{"formula": "Hg7Cd24PtTe32", "sg": "Cmm2, no. 35", "xc": "r2SCAN+rVV10", "unit-cell volume (Z = 2) [Å³]": 4397}
{"formula": "WNi2", "sg": "Immm, no. 71", "xc": "r2SCAN+rVV10", "unit-cell volume (6 atoms) [Å³]": 72.02}